DFT results

Li3Sr2HgSb4 in P-4m2; r²SCAN+rVV10; energy above hull (E_hull) 0.0 meV per atom; crystal binding energy relative to isolated atoms 2.87 eV atom⁻¹; electronic density of states at the Fermi level N(E_F) 0.08 per eV per atom; Sommerfeld parameter γ from the bare DOS at E_F 1.8 mJ/(mol K²); calculated density 5.83 g/cm³; formation enthalpy with spin-orbit coupling -0.813 eV atom⁻¹
SrBiF6 in No. 166; r²SCAN+rVV10; energy above hull (E_hull) 149 meV per atom; crystal binding energy relative to isolated atoms 4.16 eV atom⁻¹; electronic density of states at the Fermi level N(E_F) 0.15 per eV per atom; Sommerfeld parameter γ from the bare DOS at E_F 2.80 mJ/(mol K²); calculated density 5.80 g/cm³; formation enthalpy with spin-orbit coupling -2.863 eV atom⁻¹
ScPtAlSi in No. 12; r2SCAN meta-GGA; energy above hull (E_hull) 71 meV per atom; crystal binding energy relative to isolated atoms 5.49 eV atom⁻¹; electronic density of states at the Fermi level N(E_F) 0.27 per eV per atom; Sommerfeld parameter γ from the bare DOS at E_F 2.52 mJ/(mol K²); calculated density 7.49 g/cm³; formation enthalpy with spin-orbit coupling -0.993 eV atom⁻¹
Sc6Co2Te in No. 71; r2SCAN meta-GGA; energy above hull (E_hull) 86 meV per atom; crystal binding energy relative to isolated atoms 4.35 eV atom⁻¹; electronic density of states at the Fermi level N(E_F) 0.68 per eV per atom; Sommerfeld parameter γ from the bare DOS at E_F 14.40 mJ/(mol K²); calculated density 4.63 g/cm³; formation enthalpy with spin-orbit coupling -0.356 eV atom⁻¹
Y6Sb2PTe3 in No. 12; r²SCAN+rVV10; energy above hull (E_hull) 14 meV per atom; crystal binding energy relative to isolated atoms 5.18 eV atom⁻¹; electronic density of states at the Fermi level N(E_F) 0.32 per eV per atom; Sommerfeld parameter γ from the bare DOS at E_F 9.1 mJ/(mol K²); calculated density 5.84 g/cm³; formation enthalpy with spin-orbit coupling -1.613 eV atom⁻¹
Ho4Co3Ga16 in No. 123; r2SCAN meta-GGA; energy above hull (E_hull) 0.0 meV per atom; electronic density of states at the Fermi level N(E_F) 0.16 per eV per atom; Sommerfeld parameter γ from the bare DOS at E_F 9.0 mJ/(mol K²); calculated density 8.35 g/cm³
La2Ni3PdGe4 in No. 115; r2SCAN meta-GGA; energy above hull (E_hull) 10 meV per atom; crystal binding energy relative to isolated atoms 4.89 eV atom⁻¹; electronic density of states at the Fermi level N(E_F) 0.60 per eV per atom; Sommerfeld parameter γ from the bare DOS at E_F 14.2 mJ/(mol K²); calculated density 8.02 g/cm³
ReFeP in Pnma; r2SCAN meta-GGA; energy above hull (E_hull) 51 meV per atom; crystal binding energy relative to isolated atoms 5.46 eV atom⁻¹; electronic density of states at the Fermi level N(E_F) 0.26 per eV per atom; Sommerfeld parameter γ from the bare DOS at E_F 1.86 mJ/(mol K²); calculated density 13.01 g/cm³; formation enthalpy with spin-orbit coupling -0.239 eV atom⁻¹
SrZn12 in No. 139; r2SCAN meta-GGA; energy above hull (E_hull) 81 meV per atom; crystal binding energy relative to isolated atoms 1.64 eV atom⁻¹; electronic density of states at the Fermi level N(E_F) 0.22 per eV per atom; Sommerfeld parameter γ from the bare DOS at E_F 6.8 mJ/(mol K²); calculated density 7.02 g/cm³
Y8As3NSe4 in No. 166; r2SCAN meta-GGA; energy above hull (E_hull) 73 meV per atom; crystal binding energy relative to isolated atoms 5.44 eV atom⁻¹; electronic density of states at the Fermi level N(E_F) 0.34 per eV per atom; Sommerfeld parameter γ from the bare DOS at E_F 12.8 mJ/(mol K²); calculated density 5.69 g/cm³
Ti5Tc4Cu in No. 123; r2SCAN meta-GGA; energy above hull (E_hull) 17 meV per atom; crystal binding energy relative to isolated atoms 5.71 eV atom⁻¹; electronic density of states at the Fermi level N(E_F) 0.83 per eV per atom; Sommerfeld parameter γ from the bare DOS at E_F 19.5 mJ/(mol K²); calculated density 7.83 g/cm³
La2ScSn2 in No. 127; r2SCAN meta-GGA; energy above hull (E_hull) 44 meV per atom; crystal binding energy relative to isolated atoms 4.50 eV atom⁻¹; electronic density of states at the Fermi level N(E_F) 0.56 per eV per atom; Sommerfeld parameter γ from the bare DOS at E_F 6.60 mJ/(mol K²); calculated density 6.09 g/cm³; formation enthalpy with spin-orbit coupling -0.823 eV atom⁻¹
Fe3AuO in Cmcm; r2SCAN meta-GGA; energy above hull (E_hull) 230 meV per atom; crystal binding energy relative to isolated atoms 4.39 eV atom⁻¹; electronic density of states at the Fermi level N(E_F) 0.35 per eV per atom; Sommerfeld parameter γ from the bare DOS at E_F 4.15 mJ/(mol K²); calculated density 10.14 g/cm³; formation enthalpy with spin-orbit coupling -0.357 eV atom⁻¹
Au2InGaTe4 in No. 121; r²SCAN+rVV10; energy above hull (E_hull) 51 meV per atom; crystal binding energy relative to isolated atoms 3.14 eV atom⁻¹; electronic density of states at the Fermi level N(E_F) 0.018 per eV per atom; Sommerfeld parameter γ from the bare DOS at E_F 0.32 mJ/(mol K²); calculated density 7.25 g/cm³; formation enthalpy with spin-orbit coupling -0.210 eV atom⁻¹
Pd6Au3Al in No. 11; r2SCAN meta-GGA; energy above hull (E_hull) 1 meV per atom; crystal binding energy relative to isolated atoms 4.17 eV atom⁻¹; electronic density of states at the Fermi level N(E_F) 0.49 per eV per atom; Sommerfeld parameter γ from the bare DOS at E_F 11.5 mJ/(mol K²); calculated density 13.43 g/cm³; formation enthalpy with spin-orbit coupling -0.330 eV atom⁻¹
SrMg6Cu2 in No. 123; r2SCAN meta-GGA; energy above hull (E_hull) 72 meV per atom; crystal binding energy relative to isolated atoms 2.23 eV atom⁻¹; electronic density of states at the Fermi level N(E_F) 0.44 per eV per atom; Sommerfeld parameter γ from the bare DOS at E_F 9.36 mJ/(mol K²); calculated density 2.99 g/cm³
Sc3PdN in No. 63; r2SCAN meta-GGA; energy above hull (E_hull) 80 meV per atom; crystal binding energy relative to isolated atoms 5.39 eV atom⁻¹; electronic density of states at the Fermi level N(E_F) 0.60 per eV per atom; Sommerfeld parameter γ from the bare DOS at E_F 7.05 mJ/(mol K²); calculated density 5.09 g/cm³
NiCu5 in Cmmm; r2SCAN meta-GGA; energy above hull (E_hull) 14 meV per atom; crystal binding energy relative to isolated atoms 4.01 eV atom⁻¹; electronic density of states at the Fermi level N(E_F) 0.35 per eV per atom; Sommerfeld parameter γ from the bare DOS at E_F 4.98 mJ/(mol K²); calculated density 9.28 g/cm³
Mo2FeB2 in No. 71; r2SCAN meta-GGA; energy above hull (E_hull) 41 meV per atom; crystal binding energy relative to isolated atoms 6.07 eV atom⁻¹; electronic density of states at the Fermi level N(E_F) 0.39 per eV per atom; Sommerfeld parameter γ from the bare DOS at E_F 4.65 mJ/(mol K²); calculated density 8.64 g/cm³; vs lab value: Mo2FeB2 (P4/mbm): density 8.441 g/cm³
Pt2AuZn in No. 166; r2SCAN meta-GGA; energy above hull (E_hull) 61 meV per atom; crystal binding energy relative to isolated atoms 4.34 eV atom⁻¹; electronic density of states at the Fermi level N(E_F) 0.43 per eV per atom; Sommerfeld parameter γ from the bare DOS at E_F 4.04 mJ/(mol K²); calculated density 17.58 g/cm³; formation enthalpy with spin-orbit coupling -0.257 eV atom⁻¹
Y3RhGa5 in No. 189; r2SCAN meta-GGA; energy above hull (E_hull) 0.0 meV per atom; crystal binding energy relative to isolated atoms 4.40 eV atom⁻¹; electronic density of states at the Fermi level N(E_F) 0.29 per eV per atom; Sommerfeld parameter γ from the bare DOS at E_F 6.03 mJ/(mol K²); calculated density 6.75 g/cm³
NiZnGa in No. 47; r2SCAN meta-GGA; energy above hull (E_hull) 50 meV per atom; crystal binding energy relative to isolated atoms 3.27 eV atom⁻¹; electronic density of states at the Fermi level N(E_F) 0.36 per eV per atom; Sommerfeld parameter γ from the bare DOS at E_F 2.52 mJ/(mol K²); calculated density 7.27 g/cm³
Y5AlBi2 in No. 62; r²SCAN+rVV10; energy above hull (E_hull) 1 meV per atom; crystal binding energy relative to isolated atoms 4.55 eV atom⁻¹; electronic density of states at the Fermi level N(E_F) 0.47 per eV per atom; Sommerfeld parameter γ from the bare DOS at E_F 8.96 mJ/(mol K²); calculated density 6.44 g/cm³; formation enthalpy with spin-orbit coupling -0.710 eV atom⁻¹
ZrCu7In5 in Imm2; r2SCAN meta-GGA; energy above hull (E_hull) 22 meV per atom; crystal binding energy relative to isolated atoms 3.56 eV atom⁻¹; electronic density of states at the Fermi level N(E_F) 0.30 per eV per atom; Sommerfeld parameter γ from the bare DOS at E_F 9.1 mJ/(mol K²); calculated density 8.78 g/cm³
SrPdSn2 in No. 63; r2SCAN meta-GGA; energy above hull (E_hull) 0.0 meV per atom; crystal binding energy relative to isolated atoms 3.82 eV atom⁻¹; electronic density of states at the Fermi level N(E_F) 0.39 per eV per atom; Sommerfeld parameter γ from the bare DOS at E_F 3.68 mJ/(mol K²); calculated density 6.81 g/cm³; formation enthalpy with spin-orbit coupling -0.715 eV atom⁻¹
Sr3Au2Sb2 in No. 12; r²SCAN+rVV10; energy above hull (E_hull) 79 meV per atom; crystal binding energy relative to isolated atoms 3.68 eV atom⁻¹; electronic density of states at the Fermi level N(E_F) 0.43 per eV per atom; Sommerfeld parameter γ from the bare DOS at E_F 7.14 mJ/(mol K²); calculated density 7.15 g/cm³; formation enthalpy with spin-orbit coupling -0.963 eV atom⁻¹
Sc3Hf3FeTe2 in Amm2; r2SCAN meta-GGA; energy above hull (E_hull) 69 meV per atom; crystal binding energy relative to isolated atoms 5.07 eV atom⁻¹; electronic density of states at the Fermi level N(E_F) 0.71 per eV per atom; Sommerfeld parameter γ from the bare DOS at E_F 15.12 mJ/(mol K²); calculated density 8.52 g/cm³; formation enthalpy with spin-orbit coupling -0.577 eV atom⁻¹
MnF3 in No. 221; r²SCAN+U; energy above hull (E_hull) 23 meV per atom; electronic density of states at the Fermi level N(E_F) 0.13 per eV per atom; Sommerfeld parameter γ from the bare DOS at E_F 1.20 mJ/(mol K²); calculated density 3.29 g/cm³; vs lab value: MnF3 (triclinic, distorted rhombohedral, P-1): density 3.66 g/cm³ (powder, X-ray diffraction)
LaPdPt in Imma; r2SCAN meta-GGA; energy above hull (E_hull) 47 meV per atom; crystal binding energy relative to isolated atoms 5.56 eV atom⁻¹; electronic density of states at the Fermi level N(E_F) 0.41 per eV per atom; Sommerfeld parameter γ from the bare DOS at E_F 2.94 mJ/(mol K²); calculated density 12.22 g/cm³; formation enthalpy with spin-orbit coupling -0.979 eV atom⁻¹
LaSn2Ge in No. 123; r2SCAN meta-GGA; energy above hull (E_hull) 80 meV per atom; crystal binding energy relative to isolated atoms 4.07 eV atom⁻¹; electronic density of states at the Fermi level N(E_F) 0.57 per eV per atom; Sommerfeld parameter γ from the bare DOS at E_F 5.40 mJ/(mol K²); calculated density 7.24 g/cm³; formation enthalpy with spin-orbit coupling -0.488 eV atom⁻¹
Cs2Co2Cl7 in No. 12; r²SCAN+U+rVV10; energy above hull (E_hull) 135 meV per atom; electronic density of states at the Fermi level N(E_F) 0.56 per eV per atom; Sommerfeld parameter γ from the bare DOS at E_F 14.5 mJ/(mol K²); calculated density 3.13 g/cm³
Zr6CoZn2 in No. 189; r2SCAN meta-GGA; energy above hull (E_hull) 22 meV per atom; crystal binding energy relative to isolated atoms 4.84 eV atom⁻¹; electronic density of states at the Fermi level N(E_F) 1.09 per eV per atom; Sommerfeld parameter γ from the bare DOS at E_F 23.13 mJ/(mol K²); calculated density 6.92 g/cm³